Task: estimate the r²SCAN+rVV10 result for Br3Cl3INb3Te (space group P-3m1).
Answer: magnetic moment 0.00 μB per formula unit

Q: What does r²SCAN give for AsNa7 (space group P4/mmm) (remark: the magnetic order is undecided)?
A: The magnetic moment is 0.78 μB per formula unit.

Q: What does revPBE give for Fe3PdN (space group Pm-3m)?
A: The magnetic moment is 8.42 μB per formula unit.

Q: What does r²SCAN give for Ca2FeGe2O7 (space group P-421m)?
A: The magnetic moment is 0.00 μB per formula unit.

Task: estimate the HISS result for Ca2CoPt3 (space group R-3m) (remark: not the ground state).
Answer: magnetic moment 1.84 μB per formula unit

Q: What does PBE+U give for CrLaO7Si2 (space group Cmme) (remark: another spin order may be lower)?
A: The magnetic moment is 3.00 μB per formula unit.

Task: estimate the PBE result for GdIrSn (space group P-62m).
Answer: magnetic moment 0.00 μB per formula unit

Task: estimate the r²SCAN+U result for Ni4O8Ra (space group R-3m).
Answer: magnetic moment 0.00 μB per formula unit

Task: estimate the r²SCANh result for Al2Ba7Se9 (space group P312).
Answer: magnetic moment 0.00 μB per formula unit

Task: estimate the r²SCAN result for BNaO3Sr (space group P21/c).
Answer: magnetic moment 0.00 μB per formula unit

Task: estimate the HSEsol result for CrHf5N6 (space group C2/m) (remark: not the ground state).
Answer: magnetic moment 2.59 μB per formula unit

Q: What does r²SCAN give for As3IrTh4 (space group P4/nmm)?
A: The magnetic moment is 0.00 μB per formula unit.

Q: What does r²SCAN give for RhPt2Al2 (space group P4/mmm)?
A: The magnetic moment is 0.00 μB per formula unit.

Q: What does PBEsol give for Mn4SSe3 (space group Cm) (remark: not the ground state)?
A: The magnetic moment is 19.31 μB per formula unit.

Task: estimate the r²SCAN+D4 result for MnPS3 (space group C2/m) (remark: in its own antiferromagnetic order).
Answer: magnetic moment 0.00 μB per formula unit

Q: What does HSEsol give for Al8Cd8Sb8SeTe7 (space group P1)?
A: The magnetic moment is 0.00 μB per formula unit.